formula; symmetry; functional; result
tetragonal Zr2TiNi; P4/mmm, #123; SOGGA; volume of the unit cell (4 atoms) 69.82 Å³
4Ha-niobium diselenide; -; r2SCAN+rVV10; unit cell volume (12 atoms) 268.9 Å³
Be4CdTe5; I-4m2; PET-OMAD-S (machine-learned potential); "cell volume V 485.0 Å³; number of atoms in the cell 20"
tetragonal BaAgAlGe2; I-4m2, #119; DFT (r2SCAN); "cell volume 226.8 Å³; number of atoms in the cell 10"